Computed values

Calculations on Y2CaSb2Te3 (I4/mmm) with r2SCAN meta-GGA yield a total magnetic moment of 0.00 μB per formula unit.

Calculations on ReCs2F6 (P-3m1) with r²SCAN+rVV10 yield a total magnetic moment of 0.00 μB per formula unit.

Calculations on AgNd3SiSe7 (P63) with r²SCAN+rVV10 (remark: 4f moments left out) yield a total magnetic moment of 0.00 μB per formula unit.

With r2SCAN meta-GGA, we obtain for Al2SrO4 (Pnma) a total magnetic moment of 0.00 μB per formula unit.

Calculations on Pd8PtFeMn2 (Cm) with HSE12s (remark: another spin order may be lower) yield a total magnetic moment of 15.27 μB per formula unit.

Calculations on CsLiMg3Co8Si16O40F8 (C2) with r²SCAN+U+rVV10 (remark: the magnetic order is undecided) yield a total magnetic moment of 24.00 μB per formula unit.

With HSE06 hybrid DFT, we obtain for ZrPdF6 (Fm-3m) (remark: the magnetic order is undecided) a total magnetic moment of 0.00 μB per formula unit.

Calculations on FeLa2LiO6 (R-3) with r2SCAN meta-GGA yield a total magnetic moment of 0.00 μB per formula unit.